{"compound": "RhPrGe", "space_group": "No. 62", "method": "r2SCAN", "absorption cross section per particle volume (C_abs/V) for a small sphere immersed in water, 400 to 700 nm [μm²/μm³]": 17, "absorption cross section per particle volume (C_abs/V) for a small sphere immersed in water, 700 to 1350 nm [μm²/μm³]": 7.0}
{"compound": "RuY2Ge2", "space_group": "No. 12", "method": "HSE06", "computed band-gap energy [eV]": 0.0}
{"compound": "Sr5In2N4", "space_group": "Cmce", "method": "r2SCAN", "single-crystal elastic constant C44 [GPa]": 42.3, "single-crystal elastic constant C55 [GPa]": 42.0, "single-crystal elastic constant C66 [GPa]": 31.3}
{"compound": "FeScSi", "space_group": "No. 129", "system": "substitutional Cu impurity at the Fe site, site fraction 1/8", "method": "optPBE-vdW", "electronic density of states near the Fermi level (within about 0.4 eV) [states/eV per atom]": 0.799}
{"compound": "MgTiIrGa", "space_group": "F-43m", "system": "electrons", "method": "r2SCAN + spin-orbit coupling", "remark": "The undoped crystal's own electrons and holes change the coefficient by 10 μV/K or more up to 10¹⁹ per cm³ at 900 K, and the second set's often at heavier doping and lower temperature too. Those values hang on the gap, and on giving electrons and holes the same relaxation time. HSE06 gives these bands a gap of 1.49 eV", "thermopower S with 1e+18 carriers/cm³ at 600 K [μV K⁻¹]": -857, "thermopower S with 1e+19 carriers/cm³ at 600 K [μV K⁻¹]": -659, "thermopower S with 1e+20 carriers/cm³ at 600 K [μV K⁻¹]": -462, "thermopower S with 1e+21 carriers/cm³ at 600 K [μV K⁻¹]": -269}
{"compound": "MoNbGe2Si2", "space_group": "No. 38", "method": "LDA", "electronic density of states near the Fermi level (within about 0.2 eV) [states/eV per atom]": 0.308}
{"compound": "ZrBaAs2O8", "space_group": "No. 147", "method": "SevenNet-0 (machine-learned potential)", "elastic stiffness constant C44 [GPa]": 27.68, "VRH Poisson's ratio": 0.211, "aggregate compressional wave velocity VP [km/s]": 3.860, "transverse sound velocity vt of the polycrystalline aggregate [km/s]": 2.336, "Debye temperature from elastic constants [K]": 301.1}
{"compound": "Pt2Zr4N", "space_group": "No. 227", "method": "r2SCAN", "atomic volume [Å³ per atom]": 18}